Calculations on cubic scandium mononitride with vdW-DF yield a cell volume of 94.67 Å³ and a number of atoms in the cell of 8.